DFT results

r2SCAN predicts that B6Co21Ge2 (Fm-3m, no. 225) (T = 300 K) (remark: metallic, and in good metals electrons carry most of the heat; the lattice part leaves out scattering by electrons, so may be too high) has a phonon thermal conductivity of 5.7 W/(m·K), a κ_L (isotopically pure) of 5.7 W/(m·K), a lattice thermal conductivity at a grain size of 100 nm of 3.9 W/(m·K), a lattice thermal diffusivity of 1.6 mm²/s, a volumetric heat capacity at constant volume of 3.64 MJ/(m³ K) and a heat-capacity-weighted mean anharmonic linewidth relative to frequency (%) of 1.1.
r2SCAN+U gives CrGdO6Te (P-31c, no. 163) (T = 300 K) a phonon thermal conductivity of 10 W/(m·K), a κ_L (isotopically pure) of 10 W/(m·K), a lattice thermal conductivity at a grain size of 100 nm of 6.7 W/(m·K), a lattice thermal diffusivity of 4.2 mm²/s, a volumetric heat capacity at constant volume of 2.42 MJ/(m³ K) and a heat-capacity-weighted mean anharmonic linewidth relative to frequency (%) of 0.80.
r2SCAN+rVV10 gives P2S7Zr (Fddd, no. 70) (T = 600 K) a phonon thermal conductivity of 1.1 W/(m·K), a κ_L (isotopically pure) of 1.1 W/(m·K), a lattice thermal conductivity at a grain size of 100 nm of 0.89 W/(m·K), a lattice thermal diffusivity of 0.67 mm²/s, a volumetric heat capacity at constant volume of 1.65 MJ/(m³ K) and a heat-capacity-weighted mean anharmonic linewidth relative to frequency (%) of 2.8.
r2SCAN+rVV10 predicts that SrGa2Se4 (Cccm) (at 600 K) has a κ_ph ∥ a of 2.1 W/(m·K), a lattice thermal conductivity along the b axis of 1.0 W/(m·K) and a lattice part of the thermal conductivity along c of 1.0 W/(m·K).
r2SCAN+U predicts that Co4O8Zn (C2/m, no. 12) (T = 600 K) has a phonon thermal conductivity of 5.1 W/(m·K), a κ_L (isotopically pure) of 5.1 W/(m·K), a lattice thermal conductivity at a grain size of 100 nm of 4.6 W/(m·K), a lattice thermal diffusivity of 1.4 mm²/s, a volumetric heat capacity at constant volume of 3.69 MJ/(m³ K) and a heat-capacity-weighted mean anharmonic linewidth relative to frequency (%) of 3.7.
r2SCAN+rVV10 gives orthorhombic SiP2 (Pnma) (at 600 K) a κ_ph ∥ a of 7.3 W/(m·K), a lattice thermal conductivity along the b axis of 42 W/(m·K) and a lattice part of the thermal conductivity along c of 1.7 W/(m·K).
r2SCAN+rVV10 gives Rb2S5 (P212121) (at 300 K) a phonon thermal conductivity of 0.44 W/(m·K), a κ_L (isotopically pure) of 0.44 W/(m·K), a lattice thermal conductivity at a grain size of 100 nm of 0.40 W/(m·K), a lattice thermal diffusivity of 0.32 mm²/s, a volumetric heat capacity at constant volume of 1.37 MJ/(m³ K) and a heat-capacity-weighted mean anharmonic linewidth relative to frequency (%) of 6.8.
r2SCAN+U+rVV10 predicts that molysite (Cl3Fe) (R-3, no. 148) (T = 300 K) has a phonon thermal conductivity of 3.4 W/(m·K), a κ_L (isotopically pure) of 3.4 W/(m·K), a lattice thermal conductivity at a grain size of 100 nm of 2.5 W/(m·K), a lattice thermal diffusivity of 2.0 mm²/s, a volumetric heat capacity at constant volume of 1.66 MJ/(m³ K) and a heat-capacity-weighted mean anharmonic linewidth relative to frequency (%) of 2.9.
r2SCAN+U predicts that CoIrO6Pt (P-31c, no. 163) (T = 300 K) has a phonon thermal conductivity of 10 W/(m·K), a κ_L (isotopically pure) of 10 W/(m·K), a lattice thermal conductivity at a grain size of 100 nm of 7.2 W/(m·K), a lattice thermal diffusivity of 3.7 mm²/s, a volumetric heat capacity at constant volume of 2.83 MJ/(m³ K) and a heat-capacity-weighted mean anharmonic linewidth relative to frequency (%) of 0.95.
r2SCAN+U gives Ba4LaMn3O12 (R-3m, no. 166) (T = 300 K) (remark: metallic, and in good metals electrons carry most of the heat; the lattice part leaves out scattering by electrons, so may be too high) a phonon thermal conductivity of 1.3 W/(m·K), a κ_L (isotopically pure) of 1.3 W/(m·K), a lattice thermal conductivity at a grain size of 100 nm of 1.2 W/(m·K), a lattice thermal diffusivity of 0.55 mm²/s, a volumetric heat capacity at constant volume of 2.34 MJ/(m³ K) and a heat-capacity-weighted mean anharmonic linewidth relative to frequency (%) of 4.2.
r2SCAN+U predicts that schafarzikite-type MnO4Sb2 (T = 600 K) has a κ_ph ∥ a of 1.3 W/(m·K), a lattice thermal conductivity along the b axis of 1.3 W/(m·K) and a lattice part of the thermal conductivity along c of 1.8 W/(m·K).
r2SCAN+rVV10 predicts that BaMgSe3Sr (Pnma, no. 62) (T = 300 K) has a κ_ph ∥ a of 1.6 W/(m·K), a lattice thermal conductivity along the b axis of 2.2 W/(m·K) and a lattice part of the thermal conductivity along c of 1.2 W/(m·K).